Q: What does DFT (r2SCAN) give for Ca2IrZnC (P4/mmm) (at 15 GPa)?
A: The lattice parameter along the a axis is 4.763 Å, the unit cell dimension c is 3.774 Å, the mass per unit volume is 6.784 g/cc, the nearest-neighbor distance averaged over all atoms is 2.315 Å, the d_min(Ir–first shell) is 1.887 Å and the longest Ir–X distance (X = first-shell neighbor) is 1.887 Å.